Simulation summary

Compound & Space group & Theory & Unit-cell volume [Å³] & Number of formula units Z \\
\hline
Zr2HfYN & P4/mmm & PET-MAD-S 1.6 (machine-learned potential) & 99.03 & 1 \\